We ran PBE+U on F5Fe4O3 in Cmcm and found that its magnetic moment is 1.00 μB/formula unit.